Simulation summary

trigonal CsLa3Pd2Te3 (space group P-3m1, No. 164) by r²SCAN+rVV10 => cell volume V (Z = 2) 606.8 Å³
monoclinic Pb4Br4ICl3 (space group Cm, No. 8) by r²SCAN+rVV10 => cell volume V 805.7 Å³, number of atoms in the cell 24